Computed values

[HSE06+D3] Co3Si4O10F2 in P-1 (remark: near a switch in D3): HSE06 bulk modulus = 85 GPa, HSE06 shear modulus G = 30 GPa, Young's modulus E from the HSE06 hybrid functional = 80 GPa